DFT results

PBEsol on HSE06 bands gives conduction electrons in S3SeZn4 in P-43m, #215 a DOS effective mass including valley degeneracy at 300 K of 0.19 m0, an effective DOS at 300 K of 0.21 ×10¹⁹ per cm³, a calculated Seebeck coefficient S at 300 K and 1 × 10¹⁸ cm⁻³ of -240 μV/K, a PF_max (model, 300 K) of 4.4 μW/(cm K²), an ε_inf of 5.40 and an ε_s of 8.6.